{"compound": "a-Hf₀.₆Sc₀.₄O₁.₃₁N₀.₃₃ on top of GaN", "method": "r2SCAN with hybrid band edges", "remark": "a learned potential made the glass; this method failed a lab check: barrier for electrons", "conduction band discontinuity ΔEc (positive if higher in the insulator) [eV]": 1.316}
{"compound": "Ta₃Sn in contact with InGaP₂(001)", "method": "r2SCAN with HSE06 band edges", "remark": "this method failed its lab check", "n-SBH [eV]": 0.82, "p-SBH [eV]": 0.91}